Calculated properties

Compound	Symmetry	Theory	Result
cubic Cs$_2$CdMnCl$_6$	Fm-3m, #225	r2SCAN+U+rVV10	mean combined spin moment of each Mn atom and the polarization it induces 5 Bohr magnetons
orthorhombic NiScGaO$_4$	Imma, #74	r2SCAN+U	mean combined spin moment of each Ni atom and the polarization it induces 2 Bohr magnetons
tetragonal FeCoGa$_2$	I4/mmm, #139	r2SCAN	mean combined spin moment of each Fe atom and the polarization it induces 2.13 Bohr magnetons
CaFeO2Cl	C2/m	r2SCAN	mean combined spin moment of each Fe atom and the polarization it induces 4.77 Bohr magnetons
monoclinic Mg$_2$FeSbO$_6$	P2$_1$/m, #11	r2SCAN	mean combined spin moment of each Fe atom and the polarization it induces 4.87 Bohr magnetons
LuRuO4	P21/c	r2SCAN	mean combined spin moment of each Ru atom and the polarization it induces 2.52 Bohr magnetons
hexagonal TaS$_2$	P6$_3$/mmc, #194	r2SCAN	mean combined spin moment of each Ta atom and the polarization it induces 0.68 Bohr magnetons
monoclinic Mg$_5$FeO$_6$	C2/m, #12	r2SCAN+U	mean combined spin moment of each Fe atom and the polarization it induces 4 Bohr magnetons
trigonal TlCrVCl$_6$	P-31c, #163	r2SCAN+U+rVV10	mean combined spin moment of each Cr atom and the polarization it induces 3 Bohr magnetons; mean combined spin moment of each V atom and the polarization it induces 3 Bohr magnetons
orthorhombic Mo$_2$FeB$_2$	Immm, #71	r2SCAN	mean combined spin moment of each Fe atom and the polarization it induces 1.71 Bohr magnetons
cubic Sr$_2$AlRuO$_6$	Fm-3m, #225	r2SCAN	mean combined spin moment of each Ru atom and the polarization it induces 2.83 Bohr magnetons
monoclinic NiSe$_2$O$_5$	C2/c, #15	r2SCAN+U+rVV10	mean combined spin moment of each Ni atom and the polarization it induces 2 Bohr magnetons
tetragonal EuPt$_2$Si$_2$	P4/nmm, #129	r2SCAN+U	mean combined spin moment of each Eu atom and the polarization it induces 7.1 Bohr magnetons
monoclinic CsMgMnBr$_5$	C2/c, #15	r2SCAN+U+rVV10	mean combined spin moment of each Mn atom and the polarization it induces 5 Bohr magnetons
orthorhombic FrEuI$_3$	Cmcm, #63	r2SCAN+U	mean combined spin moment of each Eu atom and the polarization it induces 6.95 Bohr magnetons
h-LiMnBO$_3$	-	r2SCAN+U	mean combined spin moment of each Mn atom and the polarization it induces 5 Bohr magnetons
monoclinic BaSr$_2$CoF$_8$	P2/m, #10	r2SCAN+U	mean combined spin moment of each Co atom and the polarization it induces 3 Bohr magnetons
KGdCl4	P-1	r2SCAN+rVV10	mean combined spin moment of each Gd atom and the polarization it induces 7 Bohr magnetons
tetragonal Rb$_2$MnBrCl$_5$	I4mm, #107	r2SCAN+U+rVV10	mean combined spin moment of each Mn atom and the polarization it induces 3 Bohr magnetons
MnPO4	C2/c	r2SCAN+U	mean combined spin moment of each Mn atom and the polarization it induces 4 Bohr magnetons
FeGeSbO6	P-31c	r2SCAN+U	mean combined spin moment of each Fe atom and the polarization it induces 5 Bohr magnetons
hexagonal KCrO$_2$	P6$_3$/mmc, #194	r2SCAN+U	mean combined spin moment of each Cr atom and the polarization it induces 3 Bohr magnetons
Br₄Cs₂F₂W	C2/m, #12	r2SCAN+U+rVV10	mean combined spin moment of each W atom and the polarization it induces 2 Bohr magnetons